Calculations on ordered Ta$_{0.5}$Nb$_{0.5}$N [Pmm2, orthorhombic] with PBEsol+DMFT yield an electronic specific-heat coefficient γ of 0.164 mJ/(mol K²).
Calculations on CuCo$_{5}$ [P-62m, hexagonal] with PBEsol+DMFT yield an electronic specific-heat coefficient γ of 105.78 mJ/(mol K²).